Computed values

Formula  Space group  Method  Result
Sc2AlF9  P-3m1  GGA-PBEsol  volume of the conventional unit cell (Z = 1) 175.6 Å³
chalcopyrite AgGaS2  I-42d, #122  SevenNet-0 (machine-learned potential)  volume of the conventional unit cell (16 atoms) 354.5 Å³; volume per atom 22.16 Å³
LiCu3ZrSe4  P-43m, #215  TM  volume of the conventional unit cell 190.1 Å³; number of atoms in the cell 9
Nb2Pt3  Immm, #71  GGA-PBEsol  volume of the conventional unit cell (10 atoms) 157.2 Å³; volume per atom 15.72 Å³